Calculated properties

Task: estimate the RPBE result for delta-Ni$_2$Si (210).
Answer: ΔE$_{ads}$(COOH) at the RPBE level -0.64 eV, ΔE$_{ads}$(HCOO) at the RPBE level -1.24 eV and DFT-RPBE adsorption energy of COOH relative to that of HCOO 0.606 eV